First-principles data

anhydrite (CaSO4) (Cmcm, No. 63) was studied in G0W0@r2SCAN, where its computed band gap by G0W0 equals 9.79 eV.